First-principles data

Lu2TlPb2 (P4/mbm) by r2SCAN -> unit cell volume (10 atoms) 279.1 Å³
LiAgC2 (P-6m2) by MACE-MPA-0 (machine-learned potential) -> cell volume V (Z = 1) 71.49 Å³, volume per atom 17.87 Å³
stage-1 rubidium graphite by PET-OMAD-S (machine-learned potential) -> unit cell volume 950.1 Å³, number of formula units Z 8
B3Al4As6P (Imm2) by PET-OMAD-S (machine-learned potential) -> unit cell volume (28 atoms) 511.7 Å³
MnIr3Al2 (P-3m1) by MACE-MPA-0 (machine-learned potential) -> cell volume (6 atoms) 83.04 Å³
Be2CON2 (R-3m) by r2SCAN+rVV10 -> unit-cell volume (hexagonal axes, 108 atoms) 856.4 Å³
BaSnTi2O6 (Pmm2) by MACE-MPA-0 (machine-learned potential) (remark: doubtful: it relaxed to a cell whose proportions differ from the given one's by over 8%) -> unit-cell volume (Z = 1) 152.5 Å³
Ti2V2CN (C2/m) by GFN1-xTB (tight binding) -> conventional cell volume (24 atoms) 265.9 Å³
Mg2LaZnHg (Cmcm) by PET-OMat-S (machine-learned potential) -> volume of the unit cell 489.5 Å³, number of formula units Z 4, volume per atom 24.47 Å³
Y5Pd2Tl (P4/mmm) by r2SCAN -> unit-cell volume 206.4 Å³, number of atoms in the cell 8, volume per atom 25.80 Å³
SrAu2Al2 (P4/nmm) by HSE06 -> unit cell volume (Z = 2) 213.9 Å³
Sr2Au3 (Cmcm) by PBEsol -> conventional cell volume (20 atoms) 528.2 Å³, volume per atom 26.41 Å³
Th5Sn3 (P6_3/mcm) by r2SCAN -> unit cell volume (16 atoms) 500.6 Å³
VSb3S6 (P2_1/m) by r2SCAN+rVV10 -> unit cell volume 1842 Å³, number of atoms in the cell 80
GdPdIn (P-62m) by r2SCAN -> cell volume V (9 atoms) 199.8 Å³
fluorite calcium fluoride by WC -> volume of the unit cell (Z = 4) 159.6 Å³